| compound | symmetry | theory | result |
|---|---|---|---|
| HfZnAl | P6₃/mmc | DFT-r2SCAN | conventional cell volume (Z = 2) 101.3 Å³ |
| Tl5PaSe5 | C2/m | r²SCAN+rVV10 | volume of the unit cell 702.7 Å³; number of formula units Z 2; volume per atom 31.94 Å³ |
| simple cubic phosphorus | - | rev-vdW-DF2 | unit cell volume 14.65 Å³; number of atoms in the cell 1 |
| Ag₂HgGeTeS₃ | Cm | DFT-HSE06 | cell volume V 405.1 Å³; number of atoms in the cell 16 |
| CrTiF₆ | R3̄ | r²SCAN+rVV10 | unit cell volume (hexagonal axes, Z = 3) 286.6 Å³ |
| Zr₂TiCo₆Sn₃ | Immm | BEEF-vdW | conventional cell volume 364.7 Å³; number of formula units Z 2; volume per atom 15.19 Å³ |
| LaV₃O₆ | P4₂ | r²SCAN+U | unit cell volume (40 atoms) 445.2 Å³ |
| TaPdCu | P6̄m2 | MACE-MPA-0 (machine-learned potential) | cell volume 45.10 Å³; number of atoms in the cell 3 |
| spinel MgTi₂S₄ | Fd3̄m | DFT-r2SCAN | unit cell volume (56 atoms) 1109 Å³ |
| Ba₄Zr₄O₁₁ | P4/mmm | DFT-r2SCAN | volume of the unit cell 297.5 Å³; number of atoms in the cell 19 |
| TiWCo₅Pt | Pmm2 | PET-OMat-S (machine-learned potential) | unit cell volume 97.55 Å³; number of formula units Z 1 |
| BaLiMg₂ | P4/mmm | MS0 | volume of the unit cell 131.3 Å³; number of atoms in the cell 4 |
| YBi2O4I | P4/mmm | DFT-r2SCAN | conventional cell volume (8 atoms) 148.0 Å³ |
| In4BP2As3 | R3m | DFT-r2SCAN | volume of the conventional unit cell (hexagonal axes) 735.4 Å³; number of formula units Z 3 |
| Cu₂CdSiS₄ | I4̄2m | DFT-r2SCAN | conventional cell volume 305.4 Å³; number of formula units Z 2 |
| Ba5(BO3)3F | Pnma | r²SCAN0 | unit cell volume (72 atoms) 1155 Å³ |
| AuBiO₂ | C2/m | DFT-PBEsol | unit cell volume (16 atoms) 283.6 Å³; volume per atom 17.72 Å³ |
| TiNbGe₂ | R3̄m | SevenNet-l3i5 (machine-learned potential) | unit-cell volume (hexagonal axes, 12 atoms) 212.1 Å³ |
| In2AlGaSe4 | P1 | DFT-r2SCAN | cell volume V 219.8 Å³; number of formula units Z 1 |
| Ca₄CdO₅ | I4/m | r²SCAN+rVV10 | volume of the conventional unit cell 269.0 Å³; number of formula units Z 2; volume per atom 13.45 Å³ |
| Hg2Zn3S5 | Imm2 | PET-OMat-S+D3(BJ) (machine-learned potential) | unit-cell volume 435.4 Å³; number of atoms in the cell 20 |
| TaPtSe4 | P-3m1 | rev-vdW-DF2 | cell volume 133.1 Å³; number of atoms in the cell 6; volume per atom 22.19 Å³ |
| Bi2Te3 | R-3m | PET-OMat-S+D3(BJ) (machine-learned potential) | volume of the unit cell (hexagonal axes, 15 atoms) 507.7 Å³ |
| NbMoN2 | P63/mmc | DFT-r2SCAN | unit cell volume 83.36 Å³; number of atoms in the cell 8 |